Computed values

iron palladium in R$\bar{3}$m; r2SCAN; magnetic moment 3.32 μB per formula unit
UCuBi2 in P4/nmm; AM05 (remark: not the ground state); magnetic moment 2.39 μB per formula unit
tungsten vanadium molybdenum sulfide (WVMo$_{2}$S$_{8}$) in P$\bar{6}$m2; HSE06+D3(BJ) (remark: another spin order may be lower); magnetic moment 0.99 μB per formula unit
barium magnesium hydride (BaMgH$_{4}$) in Cmcm; r²SCAN+rVV10; magnetic moment 0.00 μB per formula unit